Calculated properties

crystal & symmetry & case & theory & remark & CBM effective mass [m_e] \\
\hline
Ba$_{3}$STe$_{2}$ & I4/mmm, No. 139 & - & r²SCAN & doubtful & 0.40 \\
Mg2HgZn2Te5 & R3m & - & PBEsol & - & 0.07 \\
Al$_{2}$S$_{2}$Se & C2/m, No. 12 & - & r²SCAN & - & 0.59 \\
magnesium zinc oxide (Mg$_{4}$Zn$_{3}$O$_{7}$) & R$\bar{3}$m, No. 166 & (0001) in-plane biaxial strain of -1% & r²SCAN & - & 0.37 \\
Ag8Se2S & Cm & - & r²SCAN & - & 0.49 \\
lithium phosphide (LiP$_{2}$) & P2$_{1}$/c, No. 14 & - & r²SCAN & - & 0.58 \\
C15H10N2OS & P-1 & - & r2SCAN+rVV10 & - & 4.70 \\
rubidium zinc oxide (Rb$_{2}$ZnO$_{2}$) & P2$_{1}$/c, No. 14 & - & r²SCAN & - & 0.42 \\
rubidium thorium sulfide (Rb$_{2}$ThS$_{3}$) & C2/m, No. 12 & - & r2SCAN+rVV10 & - & 0.99 \\
Cr$_{2}$Ge$_{2}$O$_{7}$ & C2/m, No. 12 & - & r2SCAN+U & - & 2.00 \\
lutetium aluminum tungsten oxide (LuAlWO$_{6}$) & P312, No. 149 & - & AM05 & - & 1.09 \\
Sr$_{2}$ScO$_{3}$Cl & P4/nmm, No. 129 & - & PBEsol & - & 0.49 \\